compound & symmetry & functional & result \\
\hline
tetragonal Ta$_4$SiP & P4/mcc & DFT (r2SCAN) & ε″ (interband, 3 eV) 19; ε″ (interband, 5 eV) 12 \\
CuAu4Zn2Sn & R-3m & DFT (r2SCAN) & formation energy -0.09 eV atom⁻¹ \\
orthorhombic Cu$_2$Cr$_3$NbS$_8$ (copper chromium niobium sulfide) & Pmna & DFT (r2SCAN) & Fermi-level DOS projected onto Cu 3d orbitals (per eV per Cu atom) 0.020; Fermi-level DOS projected onto Cr 3d orbitals (per eV per Cr atom) 0.007; Fermi-level DOS projected onto Nb 4d orbitals (per eV per Nb atom) 0.073; Fermi-level DOS projected onto S 3p orbitals (per eV per S atom) 0.013 \\
tetragonal Ga$_2$GeTe & I-42d & strained cells' levels (r²SCAN, without spin-orbit coupling) & electron deformation potential 8.0 eV \\
monoclinic Sb$_2$P$_5$O$_{16}$ & Pc & DFT (r2SCAN) & m*$_h$,b 3.3 m0; hole effective mass at 18° from the a* axis 7.1 m0 \\
hexagonal ordered HgS$_{0.5}$Se$_{0.5}$ & P6$_3$mc & DFT-PBEsol & min. optical phonon freq. at Γ (imag. as negative) 18.22 cm^-1 \\
C10H26Cu3N4O20 & P-1 & r²SCAN+U+rVV10 & average volume per atom 8.9 Å³/atom \\
monoclinic Rh$_2$Pt$_4$Sb (rhodium platinum antimonide) & C2/m & DFT (r2SCAN) & maximum ρλ over the transport axes 21.4 ×10⁻¹⁶ Ω m² \\
tetragonal intermetallic In$_4$Co & I4/mmm & DFT-PBEsol & min. optical phonon freq. at Γ (imag. as negative) 15.71 cm^-1 \\
tetragonal BaMg$_2$GaO$_4$F & I4/mcm & hybrid DFT (HSE06) & calculated E$_g$ 4.91 eV \\
orthorhombic Cs$_2$CdI$_3$Br & Immm & r²SCAN + spin-orbit coupling & VB spin splitting 0.00 meV; spin-splitting parameter α of the valence band 0.00 eV Å; spin splitting Δ$_{CB}$ 0.00 meV; spin-splitting strength α in the conduction band 0.00 eV Å \\
hexagonal CoAl$_6$Si$_2$ (cobalt aluminum silicide) & P-62m & r²SCAN with the coupling to phonons & r2SCAN electronic specific heat coefficient γ, including any spin-orbit correction 4.78 mJ/(mol K²) \\